First-principles data

Al<sub>4</sub>Pt<sub>7</sub>Y [I4/mmm], compare: mixture | RPBE | V<sub>RPBE</sub>: 15.99 Å³/atom | E<sub>form</sub> (GGA-RPBE): -1.003 eV/atom
La<sub>7</sub>N<sub>14</sub>SrZr<sub>6</sub> [R-3], compare: mixture | RPBE | V<sub>RPBE</sub>: 15.48 Å³/atom | E<sub>form</sub> (GGA-RPBE): -1.263 eV/atom
C<sub>8</sub>Hf<sub>2</sub>Sc<sub>4</sub>SnTa<sub>4</sub> [P2/m], compare: mixture | RPBE | V<sub>RPBE</sub>: 14.55 Å³/atom | E<sub>form</sub> (GGA-RPBE): -0.663 eV/atom | highest RPBE on-site magnetic moment: 0.06 μ_B